Computed values

At the r2SCAN level, the titanium manganese gallium carbide TiMn<sub>2</sub>GaC<sub>2</sub> (P6<sub>3</sub>/mmc, hexagonal) shows a real part ε<sub>1</sub> of the complex permittivity for 633 nm light of 7.6 and an ε<sub>2</sub> at 633 nm of 25.
At the r2SCAN level, Y4CoAu3 (P4/mmm) shows a real part ε<sub>1</sub> of the complex permittivity for 633 nm light of -2.0 and an ε<sub>2</sub> at 633 nm of 8.0.
According to r2SCAN, intermetallic Ti<sub>3</sub>MoPt (Cmcm, orthorhombic) has a real part ε<sub>1</sub> of the complex permittivity for 633 nm light of 2.2 and an ε<sub>2</sub> at 633 nm of 37.
According to r2SCAN+rVV10, the copper manganese telluride CuMnTe<sub>2</sub> (P-4m2, tetragonal) has a real part ε<sub>1</sub> of the complex permittivity for 633 nm light of 4.5 and an ε<sub>2</sub> at 633 nm of 1.3.